Simulation summary

With GFN1-xTB (tight binding), we obtain for CGe3 (Pmmn) a volume of the conventional unit cell of 145.1 Å³ and a number of formula units Z of 2.

Calculations on Li2CdSiTe4 (I-42m) with PBEsol yield a volume of the conventional unit cell (16 atoms) of 475.3 Å³.

Calculations on Ta3Mo3C4N2 (P2) with HSE06 yield a volume of the conventional unit cell of 126.4 Å³ and a number of formula units Z of 1.

With PBE, we obtain for Sr2ScBiO6 (P4/mmm) a volume of the conventional unit cell (Z = 1) of 146.6 Å³ and a volume per atom of 14.66 Å³.

Calculations on Pd6Au3Zn (P21/m) with r2SCAN yield a volume of the conventional unit cell of 310.2 Å³ and a number of formula units Z of 2.

Calculations on MnO2 (Pnnm) with r²SCAN+U yield a volume of the conventional unit cell of 184.3 Å³, a number of formula units Z of 6 and a volume per atom of 10.24 Å³.

Calculations on Ta2AsP (Imm2) with rev-vdW-DF2 yield a volume of the conventional unit cell of 132.8 Å³, a number of formula units Z of 2 and a volume per atom of 16.60 Å³.

With r²SCAN+rVV10, we obtain for BaBiF6 (C2) a volume of the conventional unit cell (Z = 4) of 463.0 Å³ and a volume per atom of 14.47 Å³.

Calculations on GdAlI (P-3m1) with r²SCAN+rVV10 yield a volume of the conventional unit cell (Z = 2) of 182.5 Å³.

With r2SCAN, we obtain for L10 TiGa (P4/mmm) a volume of the conventional unit cell (Z = 1) of 30.89 Å³.

Calculations on Cu2Sn (P4/nmm) with vdW-DF3-opt2 yield a volume of the conventional unit cell of 95.70 Å³ and a number of atoms in the cell of 6.

Calculations on RbHgF4 (I4_1/amd) with r2SCAN yield a volume of the conventional unit cell (Z = 4) of 436.6 Å³ and a volume per atom of 18.19 Å³.